Calculations on orthorhombic Hf3Au4Sn4 in #31 with r2SCAN meta-GGA yield a cell volume of 494.8 Å³ and a number of formula units Z of 2.